First-principles data

Ag1 Cl6 Ir1 K2 in P-3m1, ε_[1-100] = -0.5%, uniaxial; PBEsol; lowest Γ-point phonon frequency excluding acoustic modes (imaginary reported as negative): -28.21 1/cm
Rb4Au3Cd in Pmm2; r2SCAN; real part of the dielectric function at 633 nm: 3.8; imaginary part of the dielectric constant at a wavelength of 633 nm: 7.2
RuO2 on ZnSe(001); r2SCAN with HSE06 band edges (remark: this method failed a lab check: a barrier's change between two contacts on one III–V crystal; this method failed a lab check: a barrier's change between two nitrides or other such compounds on Si or Ge); Ec − EF at the interface: 1.92 eV; EF − Ev at the interface: 0.37 eV
Mo3RuAl5B3 in Cmcm; r2SCAN; net magnetization: 0.00 μB/atom
Co1 Fe1 Ga1 Ti1 in F-43m; PBEsol; formation energy per atom: -0.54 eV per atom
In2 Ir1 O6 in P4_2/mnm, (101) surface, InO termination above O; r2SCAN; specific surface energy: 1.31 J/m2
F6 Li1 Na1 Re1 in P-31c; HSE06; calculated minimum direct band gap: 5.94 eV
As4 Au1 Ir3 La2 in P-4m2; r2SCAN; nearest-neighbour Ir–As distance: 2.45 Å; nearest-neighbour Au–As distance: 2.62 Å; nearest-neighbour La–As distance: 3.28 Å
Si3Ge(112) [diamond structure (110)] covered by NbIr3(110); r2SCAN+rVV10; closest atomic contact across the interface: 2.33 Å; interfacial dipole: -0.49 eV
Br1 Cl2 K1 in R-3m; PBEsol; static εr: 6.0
C3 Ga4 in R-3m; PBEsol (remark: without LO-TO splitting); highest optical phonon frequency at Γ: 673 1/cm
Ag1 Ir2 Mg3 Y3 in P-62m, (11-20) surface, a half layer of Mg termination above 2 Y; r2SCAN; workfunction: 2.91 eV
Ag3 As1 Se4 in I-42m, (101) surface; r2SCAN; specific surface energy: 0.20 J/m2
MgSnTeO6 in P321, holes; r2SCAN+SOC (remark: The holes are so heavy that they may hop rather than move in bands, which the calculation assumes); thermopower S with 1e+18 carriers/cm³ at 300 K: 813 uV/K; thermopower S with 1e+19 carriers/cm³ at 300 K: 615 uV/K; thermopower S with 1e+20 carriers/cm³ at 300 K: 416 uV/K; thermopower S with 1e+21 carriers/cm³ at 300 K: 214 uV/K
Ba1 Ge2 Sr1 Zn2 in P-3m1; r2SCAN; average Bader charge of Ba: 1.26 e; average Bader charge of Sr: 1.40 e; average Bader charge of Zn: -0.11 e; average Bader charge of Ge: -1.22 e
La2 Mn1 Se5 Sn1 in Cmc2_1; r2SCAN+rVV10; energy above the hull (EAH): 39 meV atom⁻¹; E_coh: 4.79 eV per atom; density: 6.02 g/cc; ΔHf (incl. SOC): -1.580 eV per atom
FePt3 in P63/mmc; r2SCAN; average QTAIM atomic volume of Fe: 9.5 Å^3; average QTAIM atomic volume of Pt: 16.5 Å^3
Ba9 In3 N2 in P-3m1; r2SCAN; N 2p orbital occupancy per atom: 4.7; barycentre of the filled part of the N 2p band referenced to the Fermi energy: -1.95 eV
P-62m Pd2Si(10-10) on P-1 HfZrO4(101) [baddeleyite (-101)]; r2SCAN+rVV10 with HSE06 band edges (remark: this method failed a lab check: a barrier's change between two metals on one substrate); EF − Ev at the interface: 3.84 eV
Er1 Li1 O2 in P2_1/c; r2SCAN; shear modulus G: 54.5 GPa; E-modulus: 142 GPa; ν: 0.30; density: 6.87 g/cc; K: 106 GPa; universal anisotropy factor AU: 0.86
Cr2 Li3 Pu1 Se6 in C2/m; r2SCAN shifted to the HSE06 gap; calculated absorption threshold measured from the band-gap energy: 0.39 eV; E_onset (direct absorption, α = 10/μm): 1.66 eV; direct optical absorption coefficient α at λ = 589 nm: 15 per μm; η_max of an ideal 0.5 μm thick solar cell (direct transitions only): 21.7 %
S4 Se3 Si1 Y8 in R-3m; r2SCAN; nearest-neighbour Y–S distance: 2.75 Å; nearest-neighbour Y–Si distance: 2.79 Å; nearest-neighbour Y–Se distance: 2.90 Å
Br3 S3 Ti1 Zr2 in Pmmn, wavelength: 633, thickness: 10; r2SCAN+rVV10, for the best-conducting or the mean polarisation; first plasmon energy Ep (best-conducting or mean polarisation): 2.01 eV
O4 Sc2 Zn1 in Fd-3m, Ga atom occupying a Sc lattice site (Ga_Sc), substitution level 1/8; HSE06; calculated maximum gap around the Fermi energy: 4.974 eV; calculated E_LUMO − E_HOMO: 4.974 eV
La2 O12 Ra4 Ru1 Sb1 in R-3m; r2SCAN; nearest-neighbour Ru–O distance: 1.97 Å; nearest-neighbour Sb–O distance: 2.00 Å; nearest-neighbour La–O distance: 2.35 Å; nearest-neighbour Ra–O distance: 3.05 Å
Al3 Co1 Ti2 in P6_3/mmc; r2SCAN; shear modulus G: 100 GPa; E-modulus: 241 GPa; ν: 0.20; density: 4.42 g/cc; K: 135 GPa; universal anisotropy factor AU: 0.01
amorphous Zn46In38Hf16 oxide; r2SCAN+rVV10 (remark: a learned potential made the glass); density: 6.960 g/cc; E-modulus: 112.206 GPa; average cation CN: 5.085; bond length (mean): 2.080 Å; energy of formation from the elements: -2.085 eV per atom
CuPtF6 in P-1; r2SCAN; abs(m_spin) on Cu (SOC): 0.77 Bohr magnetons; total spin magnetic moment with spin-orbit coupling: 0.99 μB per formula unit
Ho1 Rb1 Se2 in R-3m, free holes; r2SCAN+SOC; peak thermoelectric power factor per relaxation time at 300 K: 4.3 ×10¹⁰ W/(m K² s); peak thermoelectric power factor per relaxation time at 600 K: 11 ×10¹⁰ W/(m K² s); peak thermoelectric power factor per relaxation time at 900 K: 20 ×10¹⁰ W/(m K² s)
YCuO2(10-10) covered by MnIr(110); r2SCAN+rVV10; closest atomic contact across the interface: 1.93 Å; interfacial dipole: 1.06 eV
kagome-staircase Ni3V2O8, for T = 300 K; r2SCAN+U; frequency below which phonons contribute 50% of κL: 74 1/cm; frequency below which phonons contribute 90% of κL: 148 1/cm
Ag1 Na2 Sb1 in Cmcm; r2SCAN+rVV10; density: 4.46 g/cc; energy above the convex hull of competing phases: -30 meV atom⁻¹; E_coh: 2.48 eV per atom